Simulation summary

RhSc8 (I4/mmm) by r2SCAN -> width of the hyperbolic region 0.00 eV, mean imaginary part of the interband dielectric function from 800 to 2500 nm 36
Sb2SeY3 (Immm) by r2SCAN+rVV10 -> width of the hyperbolic region 0.00 eV, mean imaginary part of the interband dielectric function from 800 to 2500 nm 2.0
Au3In7La (R-3c) by r2SCAN -> width of the hyperbolic region 0.00 eV, mean imaginary part of the interband dielectric function from 800 to 2500 nm 64
Ca2Pd6Te (C2/m) by r2SCAN -> width of the hyperbolic region 0.00 eV, mean imaginary part of the interband dielectric function from 800 to 2500 nm 29
Ga4Mg (I4/mmm) by r2SCAN -> width of the hyperbolic region 0.00 eV, mean imaginary part of the interband dielectric function from 800 to 2500 nm 40
CuPd2Te2 (Ibam) by r2SCAN -> width of the hyperbolic region 0.00 eV, mean imaginary part of the interband dielectric function from 800 to 2500 nm 39
Cu3La2Pt (Fmmm) by r2SCAN -> width of the hyperbolic region 0.00 eV, mean imaginary part of the interband dielectric function from 800 to 2500 nm 36
LaMg3Ag2 (P6/mmm) by r2SCAN -> width of the hyperbolic region 0.00 eV, mean imaginary part of the interband dielectric function from 800 to 2500 nm 49